Formula & Symmetry & Functional & Result \\
\hline
BaPbSe$_2$ & P4/mmm & GGA-PBEsol & unit-cell volume (Z = 1) 127.6 Å³ \\
NbPdGe & P4/nmm & r²SCAN & volume of the conventional unit cell (Z = 2) 100.2 Å³ \\